First-principles data

Q: What does PBEsol give for tetragonal UCoC2 (P4/nmm, no. 129)?
A: The mean linear thermal expansion coefficient at 300 K (full QHA, PBEsol) is 6.5 ppm/K and the PBEsol share of the thermal expansion from γ > 0 modes offset by γ < 0 modes at 300 K is 0.00 %.